Computed values

According to DFT-PBEsol, Rb2Ga2Br5Cl in P1 has a volume of the unit cell of 353.5 Å³ and a number of atoms in the cell of 10.

At the DFT-PBEsol level, Hg<sub>2</sub>Pb<sub>3</sub>S<sub>4</sub>Se in I-4m2, no. 119 shows a unit cell volume of 628.1 Å³, a number of formula units Z of 2 and a volume per atom of 31.40 Å³.

At the optB88-vdW level, BaHN in I4mm shows a unit-cell volume of 107.3 Å³ and a number of formula units Z of 2.

According to DFT-r2SCAN, pyrite PdSe<sub>2</sub> has a cell volume V (12 atoms) of 242.6 Å³ and a volume per atom of 20.22 Å³.

According to DFT-r2SCAN, ZrTi<sub>7</sub>Au<sub>2</sub>Ag<sub>2</sub> in I4mm, no. 107 has a volume of the unit cell (24 atoms) of 422.0 Å³.

According to DFT-PBEsol, HgZn<sub>3</sub>Se<sub>2</sub>Te<sub>2</sub> in Pm, no. 6 has a unit cell volume (8 atoms) of 211.9 Å³.

At the r²SCAN+rVV10 level, K<sub>2</sub>IBr in R-3m, no. 166 shows a unit cell volume (hexagonal axes) of 465.8 Å³ and a number of formula units Z of 3.

According to DFT-PBEsol, TaW<sub>4</sub>Ti<sub>3</sub> in Cmmm, no. 65 has a volume of the conventional unit cell (16 atoms) of 255.8 Å³.

At the PBE+D3(BJ) level, Mo<sub>2</sub>SSe<sub>3</sub> in P-6m2, no. 187 shows a conventional cell volume of 228.7 Å³, a number of formula units Z of 2 and a volume per atom of 19.05 Å³.

At the DFT-PBE level, HfZr<sub>2</sub>S<sub>6</sub> in I4/mmm, no. 139 shows a cell volume V (Z = 2) of 365.8 Å³.

According to r²SCAN+U, Mn<sub>2</sub>IrO<sub>6</sub> in P4<sub>2</sub>/mnm, no. 136 has a volume of the conventional unit cell (Z = 2) of 179.6 Å³ and a volume per atom of 9.980 Å³.

According to DFT-HSE06, Ga<sub>3</sub>As<sub>2</sub>Sb in Immm, no. 71 has a cell volume (12 atoms) of 246.3 Å³.

According to PBEsol+D3, CdMg<sub>2</sub>ZnO<sub>4</sub> in Pm, no. 6 has a unit cell volume of 101.9 Å³, a number of atoms in the cell of 8 and a volume per atom of 12.74 Å³.

At the DFT-r2SCAN level, Eu<sub>3</sub>BiN in Pm-3m, no. 221 shows a unit cell volume of 129.3 Å³ and a number of formula units Z of 1.

According to DFT-r2SCAN, Zr<sub>2</sub>WAl<sub>3</sub> in R-3m, no. 166 has a unit-cell volume (hexagonal axes, 18 atoms) of 321.8 Å³ and a volume per atom of 17.88 Å³.

At the DFT-r2SCAN level, FeOs in Pm-3m, no. 221 shows a unit cell volume of 25.88 Å³ and a number of formula units Z of 1.

At the r²SCANh level, AuZn<sub>16</sub>Ge<sub>8</sub>Si<sub>8</sub>As<sub>31</sub> in P1, no. 1 shows a conventional cell volume of 1409 Å³, a number of formula units Z of 1 and a volume per atom of 22.01 Å³.

According to DFT-r2SCAN, BaZn<sub>6</sub>Ge<sub>2</sub> in P4/mmm, no. 123 has a unit cell volume (Z = 1) of 167.2 Å³.

According to HSE06+D3, C34H54Se2 in P-1 has a unit-cell volume of 751.7 Å³, a number of atoms in the cell of 90 and a volume per atom of 8.352 Å³.

At the DFT (LDA) level, LuTlSSe in P-6m2, no. 187 shows a unit-cell volume (Z = 2) of 194.2 Å³ and a volume per atom of 24.28 Å³.

According to r²SCAN+rVV10, NIO<sub>3</sub> in Pnma, no. 62 has a unit cell volume (20 atoms) of 344.2 Å³ and a volume per atom of 17.21 Å³.

According to DFT-r2SCAN, Cr4C3N in R3m has a cell volume (hexagonal axes) of 199.0 Å³ and a number of atoms in the cell of 24.

At the CHGNet 0.3.0 (machine-learned potential) level, TaVO5 in Pmn21 shows a cell volume V (14 atoms) of 188.1 Å³.

At the PET-MAD-S 1.6+D3(BJ) (machine-learned potential) level, SeO<sub>3</sub> in P6<sub>3</sub>22, no. 182 shows a unit cell volume of 72.43 Å³, a number of atoms in the cell of 8 and a volume per atom of 9.054 Å³.